Computed values

When Cd1 Fe1 Si5 [Ama2] is calculated with PBEsol+DMFT, the electronic heat capacity coefficient γ is 7.798 mJ/(mol K²).
We ran PBEsol+DMFT on C1 N2 Nb6 [P-31m] and found that its electronic heat capacity coefficient γ is 8.640 mJ/(mol K²).
When TaNb2Si3C6 [P3m1] is calculated with PBEsol+DMFT, the electronic heat capacity coefficient γ is 9.42 mJ/(mol K²).
We ran PBEsol+DMFT on Nb1 Pd1 Si1 [Pnma] and found that its electronic heat capacity coefficient γ is 4.449 mJ/(mol K²).